Computed values

compound; symmetry; theory; product of resistivity and electron mean free path along the least favourable axis [×10⁻¹⁶ Ω m²]
Ga2MgZn2; I4/mmm; r²SCAN; 31.9